Simulation summary

| Crystal | Space group | Method | Result |
|---|---|---|---|
| IrGaS | Pmn21 | DFT-r2SCAN | hole mass parallel to the c-axis 0.26 m_0; a-axis hole effective mass 0.67 m_0; hole effective mass along the b axis 0.88 m_0 |
| U3Tl2NaSe8 | R3m | r2SCAN+rVV10 | average Bader volume per Na atom 11.8 Å3; average Bader volume per Tl atom 34.9 Å3; average Bader volume per U atom 20.8 Å3; average Bader volume per Se atom 38.7 Å3 |
| Al3BN2P2 | Pm | PET-OMat-S (machine-learned potential) | wavenumber of the lowest-lying optical phonon at the Brillouin zone centre (negative if imaginary) 130.3 cm^-1 |
| interface of InxAl1−xP (x = 0.375) with AlxGa1−xAs (x = 0.0625), strained to GaAs (001) | - | HSE06 + spin-orbit coupling | conduction-band offset (second layer minus the first layer) 0.003 eV; valence-band offset (first layer minus the second layer) -0.770 eV; theoretical E_g(first layer) 2.141 eV; theoretical E_g(second layer) 1.373 eV |